K<sub>2</sub>BiRuO<sub>6</sub> (Fm-3m, No. 225) by r²SCAN-L -> unit cell volume 591.8 Å³, number of formula units Z 4, volume per atom 14.79 Å³
Cs3AuO (Pm-3m) by r²SCANh -> unit cell volume 193.7 Å³, number of formula units Z 1
Sc<sub>5</sub>Hf<sub>3</sub>As<sub>8</sub> (R-3m, No. 166) by DFT (PBEsol) -> cell volume (hexagonal axes) 935.7 Å³, number of formula units Z 3, volume per atom 19.49 Å³
InSb<sub>2</sub> (P6/mmm, No. 191) by PET-OMat-S (machine-learned potential) -> unit-cell volume (Z = 1) 85.93 Å³
LaBi<sub>2</sub>O<sub>4</sub>Cl (P4/mmm, No. 123) by PBEsol+D3(BJ)-ATM -> cell volume V (8 atoms) 135.1 Å³
RuPd<sub>8</sub> (I4/mmm, No. 139) by DFT (r2SCAN) -> unit cell volume 269.5 Å³, number of formula units Z 2
Fe4As3 (C2/m) by DFT (r2SCAN) -> cell volume (28 atoms) 405.2 Å³
Ca<sub>3</sub>TeO<sub>6</sub> (R3, No. 146) by DFT (r2SCAN) -> unit cell volume (hexagonal axes, Z = 3) 399.9 Å³